- YZrO3 (C2): r2SCAN cell volume V 1106 Å³, number of atoms in the cell 80
- BiTiO3 (R3m): r2SCAN+rVV10 cell volume V (hexagonal axes) 187.8 Å³, number of atoms in the cell 15, volume per atom 12.52 Å³